Computed values

Crystal; Symmetry; Case; Theory; Remark; Thermoelectric power at 600 K and a carrier density of 1e+18 cm⁻³ [μV K⁻¹]; Thermoelectric power at 600 K and a carrier density of 1e+19 cm⁻³ [μV K⁻¹]; Thermoelectric power at 600 K and a carrier density of 1e+20 cm⁻³ [μV K⁻¹]; Thermoelectric power at 600 K and a carrier density of 1e+21 cm⁻³ [μV K⁻¹]
Hf2TiO6; P42/mnm; holes; HSE06 with spin–orbit coupling; -; 668; 470; 275; 105
K₂CuCl₃; Pnma; mobile holes (h⁺); HSE06 with spin–orbit coupling; -; 807; 609; 411; 214
laurionite-type Ba(OH)Cl; -; mobile holes (h⁺); HSE06 with spin–orbit coupling; -; 774; 576; 378; 185
hexagonal SrNiO3; P63/mmc; electrons; HSE06 with spin–orbit coupling; -; -776; -578; -380; -191
C₆H₁₂MgO₁₄P₂; P1̄; mobile holes (h⁺); HSE06 with spin–orbit coupling; The holes are so heavy that they may hop rather than move in bands, which the calculation assumes; 773; 574; 376; 178
CaHfO₃; R3̄; n-type carriers; r²SCAN with spin–orbit coupling; -; -732; -536; -353; -208
Ca₆ZrO₈; Fm3̄m; mobile holes (h⁺); HSE06 with spin–orbit coupling; -; 845; 646; 448; 252
elpasolite Cs₂NaYCl₆; -; mobile holes (h⁺); r²SCAN with spin–orbit coupling; -; 794; 595; 397; 198
SrS₂; I4/mcm; n-type carriers; r²SCAN with spin–orbit coupling; -; -699; -501; -307; -140
CsNdS₂; R3̄m; mobile holes (h⁺); hybrid DFT (HSE06); -; 708; 510; 318; 158
Cu₂HgGeSe₂S₂; Fmm2; mobile holes (h⁺); r²SCAN with spin–orbit coupling; The undoped crystal's own electrons and holes change the coefficient by 10 μV/K or more up to 10¹⁸ per cm³ at 300 K, up to 10¹⁹ at 600 K and up to 10²⁰ at 900 K, and the second set's often at heavier doping and lower temperature too. Those values, of which some even have their sign reversed, hang on the gap, and on giving electrons and holes the same relaxation time. r2SCAN usually makes a gap too narrow. HSE06 gives these bands a gap of 0.81 eV; -97; 202; 296; 133
LiTbO₂; Pnma; mobile holes (h⁺); r²SCAN with spin–orbit coupling; The holes are so heavy that they may hop rather than move in bands, which the calculation assumes; 862; 663; 465; 267
CaZrGeO₅; P1̄; n-type carriers; r²SCAN with spin–orbit coupling; -; -514; -318; -141; -41
C4H5AgN4S2; P-1; electrons; r²SCAN with spin–orbit coupling; -; -720; -521; -322; -117
Zn₅Te₄S; Imm2; mobile holes (h⁺); r²SCAN with spin–orbit coupling; -; 524; 328; 144; 53
Cu2MgSiTeSe3; Cm; holes; r²SCAN with spin–orbit coupling; The undoped crystal's own electrons and holes change the coefficient by 10 μV/K or more up to 10¹⁸ per cm³ at 900 K, and the second set's often at heavier doping and lower temperature too. Those values hang on the gap, and on giving electrons and holes the same relaxation time. r2SCAN usually makes a gap too narrow. HSE06 gives these bands a gap of 1.70 eV; 652; 456; 275; 138